CuAl2-type Ta2Ni (space group I4/mcm) | DFT (r2SCAN) | rms electron velocity at the Fermi level: 3.30 10⁵ m/s | plasma frequency along the a axis: 3.66 eV | plasma frequency along the b axis: 3.66 eV | c-axis plasma energy ħω_p: 4.40 eV
YAg (space group Cmcm) | DFT (r2SCAN) | rms electron velocity at the Fermi level: 3.68 10⁵ m/s | plasma frequency along the a axis: 3.66 eV | plasma frequency along the b axis: 3.41 eV | c-axis plasma energy ħω_p: 3.72 eV
Hf$_{4}$CN$_{3}$ (space group P$\bar{3}$m1) | DFT (r2SCAN) | rms electron velocity at the Fermi level: 7.09 10⁵ m/s | plasma frequency along the a axis: 5.17 eV | plasma frequency along the b axis: 5.17 eV | c-axis plasma energy ħω_p: 3.14 eV
hexagonal Pd$_{2}$Ge | DFT (r2SCAN) | rms electron velocity at the Fermi level: 7.97 10⁵ m/s
Y$_{2}$Se (space group Cmcm) | DFT (r2SCAN) | rms electron velocity at the Fermi level: 3.28 10⁵ m/s | plasma frequency along the a axis: 2.65 eV | plasma frequency along the b axis: 2.79 eV | c-axis plasma energy ħω_p: 2.27 eV